Computed values

r2SCAN predicts that the cerium plutonium nitride Ce₂PuN₃ (space group Immm) has an E_above_hull of 10 meV per atom, a cohesive energy of the solid of 5.91 eV/atom, a density of states at the Fermi level of 0.61 per eV per atom, a γ_bare of 8.64 mJ/(mol K²), a ρ of 9.83 g cm⁻³ and a formation energy with SOC of -1.667 eV/atom. r2SCAN gives the Ta-W-Co compound Ta₂WCo₉ (space group P4/mmm) an E_above_hull of 59 meV per atom, a cohesive energy of the solid of 5.55 eV/atom, a density of states at the Fermi level of 0.47 per eV per atom, a γ_bare of 13.3 mJ/(mol K²), a ρ of 12.77 g cm⁻³ and a formation energy with SOC of -0.013 eV/atom. r2SCAN predicts that the Ca-Y-In compound CaYIn (space group P6₃/mmc) has an E_above_hull of 0.0 meV per atom, a cohesive energy of the solid of 3.38 eV/atom, a density of states at the Fermi level of 0.15 per eV per atom, a γ_bare of 1.05 mJ/(mol K²) and a ρ of 4.63 g cm⁻³. r2SCAN gives CuP₂S₆ (space group C2/c) an E_above_hull of 89 meV per atom, a cohesive energy of the solid of 3.32 eV/atom, a density of states at the Fermi level of 0.46 per eV per atom, a γ_bare of 9.81 mJ/(mol K²) and a ρ of 2.75 g cm⁻³. r2SCAN gives Y2CuN (space group Cmcm) an E_above_hull of 112 meV per atom, a cohesive energy of the solid of 5.22 eV/atom, a density of states at the Fermi level of 0.44 per eV per atom, a γ_bare of 4.12 mJ/(mol K²) and a ρ of 5.91 g cm⁻³. r2SCAN gives the Mg-Zn-Al compound MgZn₃Al (space group P2₁/m) an E_above_hull of 68 meV per atom, a cohesive energy of the solid of 1.98 eV/atom, a density of states at the Fermi level of 0.26 per eV per atom, a γ_bare of 3.00 mJ/(mol K²) and a ρ of 5.05 g cm⁻³. r2SCAN predicts that MoNi6Cu (space group P4/mmm) has an E_above_hull of 20 meV per atom, a cohesive energy of the solid of 4.69 eV/atom, a density of states at the Fermi level of 0.68 per eV per atom, a γ_bare of 12.88 mJ/(mol K²) and a ρ of 9.57 g cm⁻³. r2SCAN predicts that ScWCr4 (space group F-43m) has an E_above_hull of 244 meV per atom, a cohesive energy of the solid of 4.08 eV/atom, a density of states at the Fermi level of 0.54 per eV per atom, a γ_bare of 7.68 mJ/(mol K²), a ρ of 8.89 g cm⁻³ and a formation energy with SOC of 0.249 eV/atom.